Calculated properties

PBE0 gives Sr23Zr4GeO32 (Cm) a total magnetic moment of 0.00 μB/formula unit.
HSE12 predicts that CrNiCo4Al2 (R-3m) (remark: another spin order may be lower) has a total magnetic moment of 9.47 μB/formula unit.
r²SCAN gives Cs2CP2 (C2/m) a net moment of 0.00 μB/formula unit.
r²SCAN predicts that CuP2 (P21/c) has a net magnetic moment of 0.00 μB per formula unit.
r2SCAN+rVV10 predicts that Li3Hf5Co3Ni2Ge5 (C2) has a total magnetic moment of 0.00 μB per formula unit.
r2SCAN+U predicts that AgVTeO6 (P-31c) has a net magnetic moment of 0.00 μB per formula unit.
r²SCAN gives Sc3Hf2ZrFeTe2 (Amm2) (remark: doubtful; another spin order may be lower) a net magnetic moment of 1.58 μB/formula unit.
r²SCAN predicts that Hf2Cu3 (I4/mmm) has a magnetic moment per formula unit of 0.00 μB.
r²SCAN predicts that Mg2AlSiB4 (P-6m2) has a magnetic moment of 0.00 μB/formula unit.
PBEsol predicts that Pb2CuWO6 (C2/m) (remark: another spin order may be lower) has a net magnetic moment of 1.0 μB per formula unit.
r²SCAN gives ZrZnAlGe (I-4m2) a magnetic moment per formula unit of 0.00 μB.
PBEsol+U gives BaPuO3 (Pm-3m) (remark: other calculations of this phase find no net moment) a total spin moment per formula unit of 4.0 μB.
r²SCAN predicts that Mn2Ga5 (P4/mbm) (remark: the magnetic order is undecided) has a magnetic moment per formula unit of 5.13 μB.
r²SCAN gives Ba2AgSc2Ge2VO12 (I41/acd) a magnetic moment of 0.00 μB/formula unit.
r²SCAN gives NaZnWN3 (Cmme) a magnetic moment per formula unit of 0.00 μB.
r2SCAN+rVV10 predicts that MgMnCl6 (R3) (remark: the magnetic order is undecided) has a magnetic moment of 3.00 μB/formula unit.